GFN1-xTB (tight binding) run on C2PbSi12Sn [R3m, No. 160] finished: unit cell volume (hexagonal axes, 48 atoms) = 968.6 Å³
rigid-ion Morse (force field) run on Ba2O3Zn [P-3m1, No. 164] (remark: doubtful: it relaxed to a cell whose proportions differ from the given one's by over 8%) finished: unit cell volume = 96.93 Å³, number of formula units Z = 1
r2SCAN run on P2S2TlZr3 [R-3m, No. 166] finished: conventional cell volume (hexagonal axes) = 511.7 Å³, number of formula units Z = 3
HSE06 run on Ta2AlC MAX phase [P63/mmc] finished: unit cell volume = 113.8 Å³, number of atoms in the cell = 8
r2SCAN run on Ba2Be2HfO6 [R-3m, No. 166] finished: cell volume V (hexagonal axes, Z = 3) = 440.6 Å³
r2SCAN+rVV10 run on C5H6NO7V3 [P21, No. 4] finished: unit cell volume = 485.3 Å³, number of atoms in the cell = 44, volume per atom = 11.03 Å³
HSE03+SOC run on PtZn3 [I4/mmm] finished: cell volume V = 114.0 Å³, number of atoms in the cell = 8
revPBE run on HoAu3 [Pmmn] finished: conventional cell volume (Z = 2) = 163.6 Å³, volume per atom = 20.45 Å³
r2SCAN run on Ge3Hf5N [P63/mcm, No. 193] finished: cell volume V = 300.1 Å³, number of atoms in the cell = 18
r2SCAN+rVV10 run on BaBe2O8V2 [P-1, No. 2] finished: unit cell volume = 148.2 Å³, number of atoms in the cell = 13
r2SCAN run on CoO6OsTa [P42nm, No. 102] finished: unit cell volume (18 atoms) = 198.0 Å³
SevenNet-l3i5 (machine-learned potential) run on F6HgNa3 [R3, No. 146] finished: conventional cell volume (hexagonal axes) = 450.3 Å³, number of formula units Z = 3
r2SCAN+rVV10 run on AgGaNb2S5 [P3m1] finished: unit cell volume (18 atoms) = 353.3 Å³
r2SCAN run on Ca(OH)2 [C2/c] finished: cell volume = 386.8 Å³, number of formula units Z = 8, volume per atom = 9.670 Å³
PBEsol run on HfNi3PdSb4Ti2 [Pm, No. 6] finished: volume of the conventional unit cell = 198.6 Å³, number of formula units Z = 1
rVV10 run on S2Se4Zr3 [P3m1, No. 156] finished: unit cell volume (Z = 1) = 225.3 Å³
r2SCAN run on Ca2ScSbO6 [P21/c] finished: unit cell volume = 243.6 Å³, number of formula units Z = 2
vdW-DF-cx run on BC2Li3 [C2/m, No. 12] finished: unit cell volume = 463.2 Å³, number of formula units Z = 8
HSE06 run on LiNbO3-type lithium tantalate finished: cell volume (hexagonal axes, Z = 6) = 315.3 Å³
r2SCAN run on AlNZr2 [P63/mmc, No. 194] finished: volume of the conventional unit cell (Z = 2) = 131.3 Å³, volume per atom = 16.41 Å³
r2SCAN+rVV10 run on MnRh3Sb4 [Pm, No. 6] finished: conventional cell volume (8 atoms) = 159.1 Å³
PET-OMat-S (machine-learned potential) run on Ag2CuIn2 [C2/m] finished: cell volume V = 191.6 Å³, number of atoms in the cell = 10, volume per atom = 19.16 Å³
LDA run on calcite CaCO3 [R-3c] finished: conventional cell volume (hexagonal axes, 30 atoms) = 348.3 Å³
PBEsol run on Cs2F6FeNa [Fm-3m, No. 225] finished: unit cell volume (Z = 4) = 654.3 Å³
r2SCAN run on Lu2O6 [P63/mmc, No. 194] finished: cell volume V (16 atoms) = 366.4 Å³
r2SCAN run on In4LaMg6 [P-6m2, No. 187] finished: unit cell volume = 271.0 Å³, number of formula units Z = 1, volume per atom = 24.64 Å³
SevenNet-l3i5 (machine-learned potential) run on InO6Sc3 [R3, No. 146] finished: conventional cell volume (hexagonal axes, Z = 3) = 369.1 Å³
LDA run on F2HLi [R-3m, No. 166] finished: unit cell volume (hexagonal axes, Z = 3) = 95.77 Å³
PET-OMat-S (machine-learned potential) run on CoMnNi6 [P4/mmm, No. 123] finished: volume of the unit cell = 88.58 Å³, number of formula units Z = 1
PBE run on SnGe [F-43m] finished: cell volume (8 atoms) = 239.9 Å³, volume per atom = 29.99 Å³
r2SCAN run on Mg3Pt2Zn4 [P-3m1, No. 164] finished: cell volume V = 136.6 Å³, number of atoms in the cell = 9, volume per atom = 15.18 Å³
PBEsol run on AlGa2LuS6 [R3, No. 146] finished: cell volume V (hexagonal axes) = 574.2 Å³, number of atoms in the cell = 30, volume per atom = 19.14 Å³